DFT results

Within r²SCAN+rVV10 with HSE06 band edges, Te on Al's site in AuAlTe2 (Ibam) (in the growth that favours it most) is found to have a formation energy in the +2 charge state with the Fermi level at the valence band maximum of 2.01 eV, a formation energy in the +1 charge state with the Fermi level at the valence band maximum of 1.49 eV, a formation energy in the 0 charge state with the Fermi level at the valence band maximum of 1.94 eV, a formation energy in the -1 charge state with the Fermi level at the valence band maximum of 2.83 eV, a formation energy in the -2 charge state with the Fermi level at the valence band maximum of 4.52 eV and a formation energy in the -3 charge state with the Fermi level at the valence band maximum of 6.34 eV. Li vacancy in LiCaYBr6 (P-31c) (in the growth that favours it most) was studied in r²SCAN+rVV10 with HSE06 band edges (remark: further charges may be stable), where its formation energy in the +1 charge state with the Fermi level at the valence band maximum equals 1.86 eV, its formation energy in the 0 charge state with the Fermi level at the valence band maximum equals 1.60 eV and its formation energy in the -1 charge state with the Fermi level at the valence band maximum equals 2.87 eV. Within r²SCAN with HSE06 band edges, interstitial Zr in Ba4Zr3O10 (I4/mmm) (in the growth that favours it most) is found to have a formation energy in the +4 charge state with the Fermi level at the valence band maximum of -9.98 eV and a formation energy in the +3 charge state with the Fermi level at the valence band maximum of -5.84 eV. An aluminum dopant on a germanium site in Cu2CdGeSe4 (Pmn2_1) (in the growth that favours it most) was studied in r²SCAN with HSE06 band edges, where its formation energy in the 0 charge state with the Fermi level at the valence band maximum equals 0.85 eV and its formation energy in the -1 charge state with the Fermi level at the valence band maximum equals 0.90 eV. An oxygen dopant on a nitrogen site in RbC4N5 (P2_1/c) (site 4e at 0.43 0.22 0.77, in equilibrium with the phases into which the crystal would decompose) was studied in r²SCAN with HSE06 band edges, where its formation energy in the +1 charge state with the Fermi level at the valence band maximum equals 0.05 eV, its formation energy in the 0 charge state with the Fermi level at the valence band maximum equals 2.51 eV and its formation energy in the -1 charge state with the Fermi level at the valence band maximum equals 6.36 eV. Within r²SCAN with HSE06 band edges, an oxygen dopant on a fluorine site in Rb2NaAl6F21 (C2) (site 4c at 0.03 0.65 0.29, in the growth that favours it most) (remark: By its imaginary polar vibration the perfect crystal would distort at 0 K, and these numbers are for the undistorted form) is found to have a formation energy in the 0 charge state with the Fermi level at the valence band maximum of 1.75 eV and a formation energy in the -1 charge state with the Fermi level at the valence band maximum of 6.08 eV. Within r²SCAN with HSE06 band edges, a vacancy on the oxygen sublattice in SrTiO3 (Imma) (site 8g at 0.25 0.51 0.25, in the growth that favours it most) (remark: further charges may be stable; By its imaginary polar vibration the perfect crystal would distort at 0 K, and these numbers are for the undistorted form) is found to have a formation energy in the +2 charge state with the Fermi level at the valence band maximum of -6.45 eV, a formation energy in the +1 charge state with the Fermi level at the valence band maximum of -3.07 eV and a formation energy in the 0 charge state with the Fermi level at the valence band maximum of 0.32 eV. Tm on Sr's site in Sr2Hf3O8 (C2/m) (in the growth that favours it most) was studied in r²SCAN with HSE06 band edges (remark: further charges may be stable), where its formation energy in the +1 charge state with the Fermi level at the valence band maximum equals -3.99 eV and its formation energy in the 0 charge state with the Fermi level at the valence band maximum equals 1.21 eV. Within r²SCAN+rVV10 with HSE06 band edges, a niobium dopant on a molybdenum site in ordered W0.5Mo0.5S2 (P-6m2) (in the growth that favours it most) is found to have a formation energy in the 0 charge state with the Fermi level at the valence band maximum of 0.30 eV and a formation energy in the -1 charge state with the Fermi level at the valence band maximum of 0.39 eV. Within r²SCAN with HSE06 band edges, an arsenic-on-selenium antisite in CdAl4As4Se (R3m) (in the growth that favours it most) (remark: further charges may be stable) is found to have a formation energy in the 0 charge state with the Fermi level at the valence band maximum of 0.77 eV and a formation energy in the -1 charge state with the Fermi level at the valence band maximum of 1.50 eV. Within r²SCAN with HSE06 band edges, a vanadium dopant on a germanium site in Sr2GeO4 (P2_1/c) (in the growth that favours it most) is found to have a formation energy in the +1 charge state with the Fermi level at the valence band maximum of -3.56 eV, a formation energy in the 0 charge state with the Fermi level at the valence band maximum of 0.39 eV and a formation energy in the -1 charge state with the Fermi level at the valence band maximum of 5.22 eV. A vacancy on the indium sublattice in ordered InAs0.25P0.75 (Amm2) (site 2a at 0 0 0, in the growth that favours it most) was studied in r²SCAN+rVV10 with HSE06 band edges (remark: further charges may be stable), where its formation energy in the +1 charge state with the Fermi level at the valence band maximum equals 1.79 eV, its formation energy in the 0 charge state with the Fermi level at the valence band maximum equals 2.76 eV, its formation energy in the -1 charge state with the Fermi level at the valence band maximum equals 3.76 eV, its formation energy in the -2 charge state with the Fermi level at the valence band maximum equals 4.52 eV and its formation energy in the -3 charge state with the Fermi level at the valence band maximum equals 5.27 eV. Within r²SCAN+rVV10 with HSE06 band edges, C on O's site in Te2SeO7 (Pmn21) (site 2a at 0 0.66 0.56, in equilibrium with the phases into which the crystal would decompose) is found to have a formation energy in the +2 charge state with the Fermi level at the valence band maximum of 1.41 eV, a formation energy in the +1 charge state with the Fermi level at the valence band maximum of 3.42 eV, a formation energy in the 0 charge state with the Fermi level at the valence band maximum of 5.24 eV, a formation energy in the -1 charge state with the Fermi level at the valence band maximum of 7.18 eV and a formation energy in the -2 charge state with the Fermi level at the valence band maximum of 10.04 eV. An oxygen dopant on an arsenic site in ordered GaSb0.25As0.75 (P-43m) (in the growth that favours it most) was studied in r²SCAN+rVV10 with HSE06 band edges, where its formation energy in the +1 charge state with the Fermi level at the valence band maximum equals 1.90 eV, its formation energy in the 0 charge state with the Fermi level at the valence band maximum equals 2.46 eV and its formation energy in the -1 charge state with the Fermi level at the valence band maximum equals 2.54 eV. Ag vacancy in CaLaAgTe3 (P21/m) (in the growth that favours it most) was studied in r²SCAN+rVV10 with HSE06 band edges, where its formation energy in the 0 charge state with the Fermi level at the valence band maximum equals 1.12 eV and its formation energy in the -1 charge state with the Fermi level at the valence band maximum equals 1.15 eV. Within r²SCAN with HSE06 band edges, a samarium dopant on a zinc site in ordered Mg0.25Zn0.75Se (P-43m) (in the growth that favours it most) is found to have a formation energy in the +1 charge state with the Fermi level at the valence band maximum of -0.29 eV, a formation energy in the 0 charge state with the Fermi level at the valence band maximum of 2.31 eV and a formation energy in the -1 charge state with the Fermi level at the valence band maximum of 5.57 eV. An antimony dopant on a tellurium site in Te2SO7 (Pmn2_1) (in the growth that favours it most) was studied in r²SCAN+rVV10 with HSE06 band edges (remark: further charges may be stable; The perfect crystal gains by a distortion that a defect or a carrier set off in another calculation, so it is probably unstable at 0 K, and these numbers are for the undistorted form), where its formation energy in the +1 charge state with the Fermi level at the valence band maximum equals -0.85 eV and its formation energy in the -1 charge state with the Fermi level at the valence band maximum equals 2.27 eV. Sn on In's site in Ag2InGaS4 (I-4) (in the growth that favours it most) was studied in r²SCAN with HSE06 band edges (remark: further charges may be stable), where its formation energy in the +1 charge state with the Fermi level at the valence band maximum equals -0.63 eV and its formation energy in the -1 charge state with the Fermi level at the valence band maximum equals 2.72 eV. Within r²SCAN with HSE06 band edges, a promethium dopant on a samarium site in BaSm2PtO5 (P4/mbm) (in the growth that favours it most) (remark: further charges may be stable) is found to have a formation energy in the 0 charge state with the Fermi level at the valence band maximum of -0.08 eV. A zirconium dopant on a lanthanum site in Ca2LaNbO6 (R3) (in the growth that favours it most) was studied in r²SCAN with HSE06 band edges (remark: further charges may be stable), where its formation energy in the +1 charge state with the Fermi level at the valence band maximum equals -3.63 eV. An indium dopant on a tin site in Zr3Sn2Se8 (C2/m) (in the growth that favours it most) was studied in r²SCAN+rVV10 with HSE06 band edges (remark: further charges may be stable), where its formation energy in the +3 charge state with the Fermi level at the valence band maximum equals 0.68 eV, its formation energy in the +2 charge state with the Fermi level at the valence band maximum equals 0.36 eV, its formation energy in the +1 charge state with the Fermi level at the valence band maximum equals 0.00 eV, its formation energy in the 0 charge state with the Fermi level at the valence band maximum equals 0.46 eV and its formation energy in the -1 charge state with the Fermi level at the valence band maximum equals 0.85 eV. Within r²SCAN with HSE06 band edges, Si on Al's site in Y3AlO6 (Cmc21) (in the growth that favours it most) is found to have a formation energy in the +1 charge state with the Fermi level at the valence band maximum of -3.90 eV and a formation energy in the -1 charge state with the Fermi level at the valence band maximum of 6.57 eV. An aluminum-on-gallium antisite in GaAlO3 (Pna2_1) (site 4a at 0.18 0.84 0.19, in the growth that favours it most) was studied in r²SCAN with HSE06 band edges (remark: Its formation energy is below zero at every Fermi level, so either the crystal takes up this defect in bulk, or a competing phase that would limit it isn't listed), where its formation energy in the 0 charge state with the Fermi level at the valence band maximum equals -0.16 eV. A sulfur dopant on a fluorine site in perovskite KMgF3 (in the growth that favours it most) was studied in r²SCAN with HSE06 band edges (remark: further charges may be stable), where its formation energy in the 0 charge state with the Fermi level at the valence band maximum equals 3.32 eV and its formation energy in the -1 charge state with the Fermi level at the valence band maximum equals 8.65 eV.